Calculated properties

formula & symmetry & method & colour parameter L* & CIE a* & b* (CIELAB color) & chroma in the CIE L*a*b* colour space \\
\hline
Ba3Pt3Zn2 & No. 63 & r2SCAN meta-GGA & 71 & 0.00 & 2 & 2 \\
BaLa2YRu & No. 123 & r2SCAN meta-GGA & 78 & -1 & -2 & 3 \\
YIr2Ge2 & I4/mmm & r2SCAN meta-GGA & 72 & 5 & 1 & 5 \\
Mg14SnSi & P-6m2 & r2SCAN meta-GGA & 94 & 0.00 & 0.00 & 0.00 \\